Computed values

Compound & Space group & Theory & Result \\
\hline
NaCl-type MgSe & - & r²SCAN+D4 & cell volume V (8 atoms) 161.2 Å³; volume per atom 20.15 Å³ \\
Sr$_6$LiMgIn$_4$ & C2/m & r2SCAN & cell volume V (Z = 2) 824.4 Å³ \\
AuGaSeTe & R3m & BLYP & cell volume V (hexagonal axes) 382.9 Å³; number of formula units Z 3 \\
SiC & Cm & PBE & cell volume V 127.4 Å³; number of formula units Z 6 \\
LiMgH$_2$ & P4/mmm & MACE-MPA-0 (machine-learned potential) & cell volume V (Z = 1) 46.74 Å³; volume per atom 11.68 Å³ \\
TaMoC2 & P4/mmm & r2SCAN & cell volume V (Z = 1) 43.15 Å³ \\
CaNiScO$_4$ & P2$_1$/c & r²SCAN+U & cell volume V 608.7 Å³; number of formula units Z 8; volume per atom 10.87 Å³ \\
Y2Pd6Sn & P-3m1 & r²SCAN+rVV10 & cell volume V 166.4 Å³; number of formula units Z 1 \\
Cs$_4$Rb$_2$Zn$_2$O$_5$ & Cm & r2SCAN & cell volume V 633.6 Å³; number of formula units Z 2; volume per atom 24.37 Å³ \\
BaTa$_2$F$_6$ & P$\bar{3}$1m & r2SCAN & cell volume V (Z = 1) 134.3 Å³ \\
TbPtIn & P$\bar{6}$2m & r2SCAN & cell volume V 195.3 Å³; number of formula units Z 3 \\
NbW$_3$C$_4$ & Imm2 & PBE & cell volume V (16 atoms) 172.6 Å³; volume per atom 10.79 Å³ \\